First-principles data

r2SCAN+rVV10 predicts that UHBr2 in R3m has a hole mass (in the ab plane) of 8.8 m_e.

r2SCAN+rVV10 predicts that ErGdCl6 in C2 has a hole mass (at 3° from the normal to the ab plane) of 0.83 m_e, a hole mass (at 3° from a) of 4.0 m_e and a hole mass (along b) of 4.1 m_e.

r2SCAN+U gives MnBi2LiO6 in R3 a hole mass (in the ab plane) of 3.9 m_e and a hole mass (along c) of 18 m_e.

r2SCAN+U gives MoLiF6 in C2/m a hole mass (at 3° from a) of 12 m_e and a hole mass (along b) of 35 m_e.

r²SCAN gives Ga3Ca3SbSi2O14 in P321 a hole mass (in the ab plane) of 12 m_e and a hole mass (along c) of 7.2 m_e.

r2SCAN+rVV10 predicts that C10H12N2O3S in P-1 has a hole mass (at 5° from b) of 3.7 m_e and a hole mass (at 5° from the normal to the bc plane) of 28 m_e.

r2SCAN+rVV10 gives C6H6N2O2S in P21/c a hole mass (along c) of 1.4 m_e and a hole mass (along b) of 7.4 m_e.

r2SCAN+rVV10 predicts that AlCuCl5 in C2/c has a hole mass (along c) of 2.6 m_e, a hole mass (along b) of 4.0 m_e and a hole mass (normal to the bc plane) of 5.5 m_e.

r2SCAN+rVV10 gives C11H15Cl6NO3 in P21 a hole mass (along b) of 2.6 m_e and a hole mass (along a) of 3.1 m_e.

r²SCAN predicts that Mn3Si2Se6 in P-31c has a hole mass (in the ab plane) of 1.2 m_e and a hole mass (along c) of 1.3 m_e.

r²SCAN gives Ba2EuPuO6 in P21/c a hole mass (at 9° from the normal to the bc plane) of 8.9 m_e, a hole mass (along b) of 11 m_e and a hole mass (at 9° from c) of 17 m_e.

r2SCAN+rVV10 predicts that SrSe2 in Pnma has a hole mass (along b) of 0.22 m_e, a hole mass (along c) of 1.2 m_e and a hole mass (along a) of 1.3 m_e.

r2SCAN+rVV10 predicts that C28H32O4S2 in P-1 has a hole mass (along a) of 0.51 m_e and a hole mass (at 3° from the normal to the ac plane) of 7.8 m_e.

r²SCAN gives CaGeP2O8 in C2/m a hole mass (at 15° from [10−1]) of 1.3 m_e, a hole mass (along b) of 1.4 m_e and a hole mass (at 9° from [101]) of 22 m_e.

r²SCAN gives AgNaK2F4 in P2/m a hole mass (at 4° from [10−1]) of 8.6 m_e and a hole mass (along b) of 16 m_e.

r²SCAN predicts that Sn3(P2O7)2 in P21/c has a hole mass (at 5° from [10−1]) of 5.1 m_e, a hole mass (along b) of 7.0 m_e and a hole mass (at 4° from [101]) of 13 m_e.